DFT results

PbBeGe2P4 [I-4] | MACE-MPA-0 (machine-learned potential) | lowest optical phonon at the zone centre (negative if imaginary): 46.29 cm⁻¹
AgCsI2 [P4/nmm], on the lattice of CsAgBr2 | PBEsol | lowest optical phonon at the zone centre (negative if imaginary): 23.09 cm⁻¹ | mean electronic relative permittivity: 4.912 | long-wavelength refractive index (mean over directions): 2.216 | birefringence (extraordinary less ordinary index): -0.035